First-principles data

With AM05, we obtain for orthorhombic GeS in Pnma, #62 a volume of the unit cell of 159.7 Å³ and a number of formula units Z of 4.
Calculations on BaScO2F in P4/mmm with HSE06+D3 yield a volume of the unit cell of 70.00 Å³ and a number of formula units Z of 1.
With HSE06 hybrid DFT, we obtain for InGeAsO6 in P312, #149 a volume of the unit cell of 93.96 Å³ and a number of formula units Z of 1.
Calculations on SnSi3 in R3m with PET-OMat-S (machine-learned potential) yield a volume of the unit cell (hexagonal axes, 12 atoms) of 287.1 Å³.
Calculations on MnBeO2 in I-42d, #122 with TM (remark: not the ground state) yield a volume of the unit cell (Z = 4) of 153.4 Å³.
Calculations on CuScS2 in R-3m, #166 with HISS yield a volume of the unit cell (hexagonal axes) of 262.5 Å³, a number of atoms in the cell of 12 and a volume per atom of 21.87 Å³.
With r2SCAN meta-GGA, we obtain for CaB2SnO6 in R-3, #148 a volume of the unit cell (hexagonal axes, 30 atoms) of 330.5 Å³.
Calculations on SnIrPa in F-43m, #216 with r2SCAN meta-GGA yield a volume of the unit cell of 286.7 Å³ and a number of formula units Z of 4.
With HSE06 hybrid DFT, we obtain for MnF3 in C2/c, #15 a volume of the unit cell of 217.3 Å³ and a number of atoms in the cell of 16.
With PET-OMat-S (machine-learned potential), we obtain for Ni3Pt2B2 in C2/m, #12 a volume of the unit cell (Z = 2) of 149.7 Å³.
With HSE06+D3, we obtain for Ga3InSe4 in P2/m, #10 a volume of the unit cell of 422.2 Å³ and a number of formula units Z of 2.
Calculations on CdAs2 in I4122, #98 with HSE06 hybrid DFT yield a volume of the unit cell (Z = 4) of 306.0 Å³ and a volume per atom of 25.50 Å³.
Calculations on fluorite-type CoSi2 in Fm-3m, #225 with GFN1-xTB (tight binding) yield a volume of the unit cell (Z = 4) of 164.1 Å³.
With r2SCAN meta-GGA, we obtain for InBiO3 in Pna21, #33 a volume of the unit cell (Z = 4) of 283.0 Å³.
With DFT (PBEsol), we obtain for Rb2PdH6 in Fm-3m a volume of the unit cell (Z = 4) of 603.6 Å³.
Calculations on CuIrGe2 in Pnnm, #58 with DFT (PBEsol) yield a volume of the unit cell (Z = 2) of 124.7 Å³.